Simulation summary

Ta2MoB6 in P6/mmm, #191 | r2SCAN meta-GGA | maximum spin moment within an atomic sphere: 0.31 μB
K2NaMnO4 in Fddd, #70 | r2SCAN+U | maximum spin moment within an atomic sphere: 1.54 μB | average spin splitting in the highest 1 eV of occupied states: 0.018 eV | mean spin-splitting energy over the first 1 eV of the unoccupied bands: 0.017 eV | total energy of the lowest non-AM ordering minus that of the lowest AM ordering: 0.1 meV per magnetic atom
Mn2IrGe in P4/mmm, #123 | r2SCAN meta-GGA | maximum spin moment within an atomic sphere: 3.69 μB | total energy of the lowest non-AM ordering minus that of the lowest AM ordering: -110 meV per magnetic atom
BaFeN2 in C2/c, #15 | r2SCAN meta-GGA | maximum spin moment within an atomic sphere: 2.00 μB
YMg14Nb in Amm2, #38 | r2SCAN meta-GGA | maximum spin moment within an atomic sphere: 1.76 μB
SnVTe4 in C2/m, #12 | r2SCAN+rVV10 | maximum spin moment within an atomic sphere: 1.77 μB